Computed values

Crystal  Space group  Method  Result
orthorhombic SrSeO4  #63  r²SCAN  average second-order on-site IFC of Sr atoms 107 N/m; average second-order on-site IFC of Se atoms 975 N/m; average second-order on-site IFC of O atoms 262 N/m
monoclinic Ba3P3N7  #13  r²SCAN  average second-order on-site IFC of Ba atoms 103 N/m; average second-order on-site IFC of P atoms 719 N/m; average second-order on-site IFC of N atoms 350 N/m
triclinic MnPO3F·2H2O  #2  r²SCAN+U+rVV10  average second-order on-site IFC of Mn atoms 149 N/m; average second-order on-site IFC of H atoms 271 N/m; average second-order on-site IFC of P atoms 1047 N/m; average second-order on-site IFC of O atoms 441 N/m; average second-order on-site IFC of F atoms 213 N/m
orthorhombic TiOF2  #20  r²SCAN+rVV10  average second-order on-site IFC of Ti atoms 450 N/m; average second-order on-site IFC of O atoms 253 N/m; average second-order on-site IFC of F atoms 134 N/m
rhombohedral Mo6Co7  #166  r²SCAN  average second-order on-site IFC of Mo atoms 148 N/m; average second-order on-site IFC of Co atoms 173 N/m